Computed values

## orthorhombic TmNi₃IrB₄ in Pmn2₁
DFT-PBE results
shear modulus: 78 GPa
Young's modulus: 208 GPa

## orthorhombic Gd₂NiSi₃ in C222₁
DFT (r2SCAN) results
shear modulus: 74 GPa
Young's modulus: 182 GPa

## WO3 in R3
r2SCAN+rVV10 results
shear modulus: 38 GPa
Young's modulus: 91 GPa

## hexagonal OsNb₄N₃H₂ in P6̄m2
DFT (r2SCAN) results
shear modulus: 204 GPa
Young's modulus: 503 GPa

## CaRu2As2 in I4/mmm
DFT (r2SCAN) results
shear modulus: 58.6 GPa
Young's modulus: 148 GPa

## monoclinic Hg₂UO₄ in P2/m
r2SCAN+rVV10 results
shear modulus: 23 GPa
Young's modulus: 59 GPa

## SrAuGe in P-6m2, no spin
DFT (r2SCAN) results
shear modulus: 27 GPa
Young's modulus: 70 GPa

## trigonal WB₃P₅ in P3m1
DFT (r2SCAN) results
shear modulus: 140.9 GPa
Young's modulus: 329 GPa